First-principles data

CaNiUS3 [Cmcm] by r2SCAN => VBM offset between the two spin channels 0.43 eV, spin splitting between the conduction band edges 0.38 eV
Hg₃PaTe₂Cl₆ [#14] by r²SCAN+rVV10 => VBM offset between the two spin channels 2.36 eV, spin splitting between the conduction band edges 0.00 eV
Zn₃Ni₅Fe₁₆O₃₂ [#1] by r²SCAN+U => VBM offset between the two spin channels 0.61 eV, spin splitting between the conduction band edges 0.64 eV
Sr₂FeN₂ [#2] by r2SCAN => VBM offset between the two spin channels 0.04 eV, spin splitting between the conduction band edges 0.62 eV